DFT results

1. Pd(111) on IrO2(101) (rutile structure): r2SCAN+rVV10 work of separation 2.33 J m⁻², work of adhesion (lesser of the work of separation and twice the metal surface energy) 2.33 J m⁻², wetting angle θ 76 degrees, interlayer distance at the interface 1.72 angstrom
2. orthorhombic LaInO3 (100)/tetragonal BaWO4 (001) junction: r2SCAN+rVV10 work of separation 0.882 J m⁻², shortest distance across the interface 2.35 angstrom, interface dipole barrier 0.304 eV